{"formula": "AsCl8Ga", "sg": "F-43m, #216", "xc": "HSE", "calculated Eg (direct) [eV]": 1.97}